compound  symmetry  method  result
ZnIr3Ti4  Fmmm  DFT (r2SCAN)  imaginary part of the interband dielectric function at 3 eV 18; imaginary part of the interband dielectric function at 5 eV 12
ScRhSn4  I4/mcm  DFT (r2SCAN)  imaginary part of the interband dielectric function at 0.5 eV 92; imaginary part of the interband dielectric function at 0.75 eV 70; imaginary part of the interband dielectric function at 1 eV 38; imaginary part of the interband dielectric function at 1.25 eV 27; imaginary part of the interband dielectric function at 1.5 eV 21; imaginary part of the interband dielectric function at 2 eV 24
V4Ti2C3P3  C2/c  DFT (r2SCAN)  imaginary part of the interband dielectric function at 3 eV 15; imaginary part of the interband dielectric function at 5 eV 12
Zr4Ru3Rh  Pmmm  DFT (r2SCAN)  imaginary part of the interband dielectric function at 3 eV 17; imaginary part of the interband dielectric function at 5 eV 14
Mo8P5  Pm  DFT (r2SCAN)  imaginary part of the interband dielectric function at 3 eV 21; imaginary part of the interband dielectric function at 5 eV 11
CuIr5Sc6  Immm  DFT (r2SCAN)  imaginary part of the interband dielectric function at 3 eV 7.1; imaginary part of the interband dielectric function at 5 eV 17
AuAgCu2Pd  C2/m  DFT (r2SCAN)  imaginary part of the interband dielectric function at 3 eV 8.4; imaginary part of the interband dielectric function at 5 eV 5.0
Al4Ag2Sr3  C2/m  DFT (r2SCAN)  imaginary part of the interband dielectric function at 0.5 eV 62; imaginary part of the interband dielectric function at 0.75 eV 46; imaginary part of the interband dielectric function at 1 eV 30; imaginary part of the interband dielectric function at 1.25 eV 25; imaginary part of the interband dielectric function at 1.5 eV 21; imaginary part of the interband dielectric function at 2 eV 12
Zn6Au5La3  Immm  DFT (r2SCAN)  imaginary part of the interband dielectric function at 0.5 eV 91; imaginary part of the interband dielectric function at 0.75 eV 57; imaginary part of the interband dielectric function at 1 eV 47; imaginary part of the interband dielectric function at 1.25 eV 33; imaginary part of the interband dielectric function at 1.5 eV 27; imaginary part of the interband dielectric function at 2 eV 17
AlGa4Pd3La2  P-4m2  DFT (r2SCAN)  imaginary part of the interband dielectric function at 3 eV 8.3; imaginary part of the interband dielectric function at 5 eV 7.2
HfMoAl  Imma  DFT (r2SCAN)  imaginary part of the interband dielectric function at 3 eV 14; imaginary part of the interband dielectric function at 5 eV 7.3
Ba7Al13  P-3m1  DFT (r2SCAN)  imaginary part of the interband dielectric function at 3 eV 14; imaginary part of the interband dielectric function at 5 eV 4.4
CoPd3Te8  C2/m  r²SCAN+rVV10  imaginary part of the interband dielectric function at 0.5 eV 88; imaginary part of the interband dielectric function at 0.75 eV 63; imaginary part of the interband dielectric function at 1 eV 42; imaginary part of the interband dielectric function at 1.25 eV 37; imaginary part of the interband dielectric function at 1.5 eV 32; imaginary part of the interband dielectric function at 2 eV 23
Zn2Mg9Ba  I41/amd  DFT (r2SCAN)  imaginary part of the interband dielectric function at 0.5 eV 90; imaginary part of the interband dielectric function at 0.75 eV 84; imaginary part of the interband dielectric function at 1 eV 73; imaginary part of the interband dielectric function at 1.25 eV 64; imaginary part of the interband dielectric function at 1.5 eV 43; imaginary part of the interband dielectric function at 2 eV 21
La8Ir3AuTe4  R-3m  r²SCAN+rVV10  imaginary part of the interband dielectric function at 0.5 eV 20; imaginary part of the interband dielectric function at 0.75 eV 14; imaginary part of the interband dielectric function at 1 eV 11; imaginary part of the interband dielectric function at 1.25 eV 11; imaginary part of the interband dielectric function at 1.5 eV 6.7; imaginary part of the interband dielectric function at 2 eV 5.4
Zn7Ag5  C2/m  DFT (r2SCAN)  imaginary part of the interband dielectric function at 0.5 eV 125; imaginary part of the interband dielectric function at 0.75 eV 60; imaginary part of the interband dielectric function at 1 eV 28; imaginary part of the interband dielectric function at 1.25 eV 15; imaginary part of the interband dielectric function at 1.5 eV 11; imaginary part of the interband dielectric function at 2 eV 15